Calculations on PdHfF6 (Fm-3m) with HSE06 yield a calculated smallest direct gap of 4.64 eV.

With PET-OMat-S (machine-learned potential), we obtain for NbVB₂ (P1̄, No. 2) a cell volume per atom of 10.4 Å³ per atom.

Calculations on BaBi₂F₈ (C2/m, No. 12) with r2SCAN yield an average Bader charge of Ba of 1.76 e, an average Bader charge of Bi of 2.28 e and an average Bader charge of F of -0.79 e.

With PBEsol, we obtain for Pb₅S₂Se₂Te (R3m, No. 160) a frequency of the lowest Γ-point optical mode (negative values denote imaginary frequencies) of 31.00 cm-1, an average lattice thermal conductivity at room temperature of 1.109 W/m-K, a κL perpendicular to c at room temperature of 1.103 W/m-K, a lattice thermal conductivity κL along c at room temperature of 1.121 W/m-K and an average lattice thermal conductivity of the isotopically pure crystal at room temperature of 1.110 W/m-K.

With r2SCAN+rVV10, we obtain for LiAl2(OH)6Cl (P63/mcm) a hole effective mass mh* in the (001) plane of 16 m_e and a mh* along c of 2.6 m_e.

Calculations on Li3Ti3V2Co5Ge5 (Imm2) with HSE06 yield a calculated energy gap of 1.56 eV.

Calculations on Au₄Li₃ (Immm, No. 71) with PBEsol yield a DOS within ~0.4 eV of EF of 0.247 states/eV per atom, a Voigt–Reuss–Hill shear modulus of 33.26 GPa, an isotropic Young's modulus in the Voigt–Reuss–Hill (VRH) scheme of 87.87 GPa, a Poisson's ratio from the Hill-averaged bulk and shear moduli of 0.321, a polycrystalline P-wave velocity of 3.156 km/s and a vt (polycrystal) of 1.621 km/s.

Calculations on MgZr₅Al₃ (P6₃/mcm, No. 193) with r2SCAN yield a magnesium electric field gradient (Vzz) of -0.47 ×10²¹ V/m², a ηQ(Mg) of 0.00, a Mg quadrupolar coupling constant CQ (absolute value) of 2.27 MHz, a highest nuclear quadrupole resonance frequency of magnesium of 0.682 MHz, an aluminum electric field gradient (Vzz) of -1.29 ×10²¹ V/m² and a ηQ(Al) of 0.43.

Calculations on I41/amd Sn(100) on R-3m YOF(0001) with r2SCAN+rVV10 yield a minimum interfacial distance of 3.01 Å and an interface dipole potential of 0.18 eV.

Calculations on Zr6GaBi (Pm-3) with r2SCAN yield a formation enthalpy of -0.28 eV per atom.

With r2SCAN, we obtain for MoGaAl₄ (P6₃22, No. 182) an Al 3p orbital occupancy per atom of 2.0 and a barycentre of the filled part of the Al 3p band referenced to the Fermi energy of -4.49 eV.

With r2SCAN, we obtain for SrTe (P6₃/mmc, No. 194) (at 3 GPa) a frequency of the lowest Γ-point optical mode (negative values denote imaginary frequencies) of 90.04 cm-1.